{"compound": "Cd4Ag4Bi3Sb", "space_group": "I4mm", "system": "on the lattice of Mg4Ag4Bi3Sb", "method": "HSE", "theoretical band gap [eV]": 0.0}